DFT results

crystal	symmetry	functional	result
RhPdSb4	P2_1/c	r2SCAN	interband contribution to ε2 at 0.5 eV 52; interband contribution to ε2 at 0.75 eV 23; interband contribution to ε2 at 1 eV 18; interband contribution to ε2 at 1.25 eV 27; interband contribution to ε2 at 1.5 eV 31; interband contribution to ε2 at 2 eV 33
TiCuGeAs	P4/nmm	r2SCAN	interband contribution to ε2 at 3 eV 19; interband contribution to ε2 at 5 eV 10
PtBe12	I4/mmm	r2SCAN	interband contribution to ε2 at 0.5 eV 26; interband contribution to ε2 at 0.75 eV 25; interband contribution to ε2 at 1 eV 22; interband contribution to ε2 at 1.25 eV 21; interband contribution to ε2 at 1.5 eV 22; interband contribution to ε2 at 2 eV 15
Ti8C3ON3	R-3m	r2SCAN	interband contribution to ε2 at 3 eV 10; interband contribution to ε2 at 5 eV 7.5
Mg3RhAu2	P4/mmm	r2SCAN	interband contribution to ε2 at 0.5 eV 82; interband contribution to ε2 at 0.75 eV 74; interband contribution to ε2 at 1 eV 40; interband contribution to ε2 at 1.25 eV 26; interband contribution to ε2 at 1.5 eV 23; interband contribution to ε2 at 2 eV 11
SrY5Se6	C2/m	r²SCAN+rVV10	interband contribution to ε2 at 0.5 eV 50; interband contribution to ε2 at 0.75 eV 10; interband contribution to ε2 at 1 eV 4.0; interband contribution to ε2 at 1.25 eV 2.4; interband contribution to ε2 at 1.5 eV 1.8; interband contribution to ε2 at 2 eV 1.3
ScMoGe	Pnma	r2SCAN	interband contribution to ε2 at 3 eV 18; interband contribution to ε2 at 5 eV 8.2
Ni2CuAl	I4/mmm	r2SCAN	interband contribution to ε2 at 3 eV 9.0; interband contribution to ε2 at 5 eV 8.7
Hf6ZnSe2	P-62m	r2SCAN	interband contribution to ε2 at 3 eV 15; interband contribution to ε2 at 5 eV 8.3
Rh4PdGa3	P4/mmm	r2SCAN	interband contribution to ε2 at 3 eV 13; interband contribution to ε2 at 5 eV 7.0
Rh3In3Sn	R-3m	r2SCAN	interband contribution to ε2 at 3 eV 6.2; interband contribution to ε2 at 5 eV 11
Mg2Hf3Zr2	Cmmm	r2SCAN	interband contribution to ε2 at 0.5 eV 86; interband contribution to ε2 at 0.75 eV 57; interband contribution to ε2 at 1 eV 50; interband contribution to ε2 at 1.25 eV 44; interband contribution to ε2 at 1.5 eV 33; interband contribution to ε2 at 2 eV 21
Ca5Mg6	C2/m	r2SCAN	interband contribution to ε2 at 3 eV 3.7; interband contribution to ε2 at 5 eV 2.5
Y5MgRh4	P4/mmm	r2SCAN	interband contribution to ε2 at 3 eV 9.2; interband contribution to ε2 at 5 eV 9.0
La2Pt4B	P2_1/m	r2SCAN	interband contribution to ε2 at 0.5 eV 58; interband contribution to ε2 at 0.75 eV 46; interband contribution to ε2 at 1 eV 31; interband contribution to ε2 at 1.25 eV 25; interband contribution to ε2 at 1.5 eV 22; interband contribution to ε2 at 2 eV 15
Sr3Zn2Ga4	C2/m	r2SCAN	interband contribution to ε2 at 3 eV 8.9; interband contribution to ε2 at 5 eV 5.6
Sr3MgAl8	R3m	r2SCAN	interband contribution to ε2 at 3 eV 13; interband contribution to ε2 at 5 eV 3.9
HfZr2TiN	P4/mmm	r2SCAN	interband contribution to ε2 at 3 eV 14; interband contribution to ε2 at 5 eV 8.9
TiTaGeC	P6_3mc	r2SCAN	interband contribution to ε2 at 0.5 eV 37; interband contribution to ε2 at 0.75 eV 30; interband contribution to ε2 at 1 eV 33; interband contribution to ε2 at 1.25 eV 31; interband contribution to ε2 at 1.5 eV 20; interband contribution to ε2 at 2 eV 16
Y4Pd3Au	Pmm2	r2SCAN	interband contribution to ε2 at 3 eV 7.2; interband contribution to ε2 at 5 eV 6.4
BaZr4Te8	R-3m	r²SCAN+rVV10	interband contribution to ε2 at 3 eV 3.9; interband contribution to ε2 at 5 eV 9.8
SrCuBi2	I4/mmm	r²SCAN+rVV10	interband contribution to ε2 at 3 eV 13; interband contribution to ε2 at 5 eV 6.6
LaSc2Ag	P4/mmm	r2SCAN	interband contribution to ε2 at 0.5 eV 46; interband contribution to ε2 at 0.75 eV 43; interband contribution to ε2 at 1 eV 37; interband contribution to ε2 at 1.25 eV 31; interband contribution to ε2 at 1.5 eV 26; interband contribution to ε2 at 2 eV 20
PrPt2B2C	I4/mmm	r2SCAN	interband contribution to ε2 at 3 eV 13; interband contribution to ε2 at 5 eV 7.2